Calculated properties

Within Boltzmann equation in PET-OMat, on a structure that the potential relaxed and DFT didn't, rhombohedral magnesium nickel manganese oxide (Mg3Ni2Mn3O8) in R-3m (temperature: 300) (remark: without scattering by spins) is found to have a MLIP-BTE κ_l ∥ b at 300 K of 10.03 W m⁻¹ K⁻¹ and a c-axis phonon thermal conductivity κ_ph at T = 300 K (Boltzmann transport equation, MLFF) of 9.74 W m⁻¹ K⁻¹.